Calculated properties

crystal  symmetry  system  theory  remark  result
orthorhombic Ca8 Ga2 In1  Immm, No. 71  -  r2SCAN  -  In 5s electron count per atom (filled states) 1.6; occupied In 5s band center relative to the Fermi level -5.26 eV; In 5p electron count per atom (filled states) 4.0; occupied In 5p band center relative to the Fermi level -1.22 eV; Ga 4s electron count per atom (filled states) 1.6; occupied Ga 4s band center relative to the Fermi level -5.81 eV
orthorhombic ordered Sn0.75Ge0.25Te  Pmmm, No. 47  -  rev-vdW-DF2  doubtful: it includes the strain energy of another functional's geometry  ΔE relative to the P2/c configuration 1.743 meV per atom
a-Al2O3–PbO–SiO2 (48.1 mol% Al2O3, 37 mol% PbO, 14.8 mol% SiO2)  -  -  r²SCAN+rVV10  a learned potential made the glass  density 4.70 g/cm3
orthorhombic Mo1 Ti3 Zn2  Cmmm, No. 65  -  r2SCAN  -  distance between the nearest titanium and molybdenum atoms 2.66 Å; distance between the nearest titanium and zinc atoms 2.71 Å
tetragonal Ag1 Ge1 In1 Te4  I-4, No. 82  -  r²SCAN and r²SCAN+rVV10  -  optical dielectric constant 11.2; ionic contribution to the dielectric constant 2.49; real part of the refractive index 3.34; birefringence magnitude 0.013; sub-bandgap reflectance 0.291; αel 41.4 Å³ per formula unit
rhombohedral Mg1 Ni2 Sn2 Ti1  R3m, No. 160  -  r2SCAN  -  N(EF) 0.68 per eV per atom
orthorhombic Bi1 O3 Y1  Pnma, No. 62  (0 0 1)-oriented surface, outermost layer 2 O, subsurface O, from the bulk band edges  r2SCAN  -  surface electron affinity (EA) 1.53 eV
BeGePAs  I212121  -  HSE03  -  cell volume per atom 18.6 Å^3/atom